Computed values

| formula | space group | functional | result |
|---|---|---|---|
| Li2CrV3O8 | C2/c | r2SCAN+U | Curie point 89 K; T_ord (mean field) 195 K; asymptotic Curie temperature -21 K; magnon bandwidth 155 meV; magnon stiffness constant D 366 meV Å²; exchange stiffness 1.0 pJ/m |
| In2AuSc | P4/mmm | r2SCAN meta-GGA | number of electrons in occupied 3d states per Sc atom 2.0; centre of gravity of the occupied Sc 3d states with respect to the Fermi energy -1.74 eV; number of electrons in occupied 5d states per Au atom 9.6; centre of gravity of the occupied Au 5d states with respect to the Fermi energy -4.81 eV; number of electrons in occupied 5s states per In atom 1.2; centre of gravity of the occupied In 5s states with respect to the Fermi energy -5.76 eV |